First-principles data

compound & system & method & substitution energy E_sub [eV] \\
\hline
zinc blende mercuric sulfide & antimony substituting for sulfur (Sb_{S}), substituted fraction x = 1/16 & PET-OMat-S (machine-learned potential) & 1.19 \\